{"formula": "NpF₃", "sg": "P6₃/m", "xc": "PBEsol+U", "volume of the unit cell (8 atoms) [Å³]": 127.3}
{"formula": "ZrMoV₄", "sg": "F4̄3m", "xc": "PET-OMat-S (machine-learned potential)", "conventional cell volume (Z = 4) [Å³]": 369.9}
{"formula": "CaTc2Si2", "sg": "I4/mmm", "xc": "r²SCAN", "cell volume [Å³]": 173.7, "number of atoms in the cell": 10, "volume per atom [Å³]": 17.37}
{"formula": "RhSe₂", "sg": "P3̄m1", "xc": "r²SCAN", "volume of the conventional unit cell (3 atoms) [Å³]": 59.49}
{"formula": "NaTcCl6", "sg": "R-3m", "xc": "r²SCAN", "volume of the conventional unit cell (hexagonal axes) [Å³]": 720.0, "number of atoms in the cell": 24, "volume per atom [Å³]": 30.00}
{"formula": "Mn2Pt2AlSi", "sg": "P21/m", "xc": "r²SCAN", "unit cell volume [Å³]": 178.1, "number of atoms in the cell": 12}
{"formula": "NiTiO3", "sg": "P1", "xc": "r2SCAN+U", "unit-cell volume (50 atoms) [Å³]": 507.5}
{"formula": "CaBe2Ge2-type NdNi₂As₂", "xc": "LDA", "unit-cell volume (10 atoms) [Å³]": 156.9, "volume per atom [Å³]": 15.69}
{"formula": "HfPtZn", "sg": "Cmcm", "xc": "r2SCAN+D3(BJ)+SOC", "volume of the conventional unit cell [Å³]": 200.8, "number of atoms in the cell": 12}
{"formula": "Hf₆CdAg₅", "sg": "Cmm2", "xc": "HSE06", "cell volume V (24 atoms) [Å³]": 477.5}
{"formula": "InGaAlAs3", "sg": "Cm", "xc": "PBEsol", "volume of the conventional unit cell (Z = 2) [Å³]": 294.5}
{"formula": "KLiS₂O₇", "sg": "C2", "xc": "HSE06", "volume of the conventional unit cell [Å³]": 354.0, "number of atoms in the cell": 22}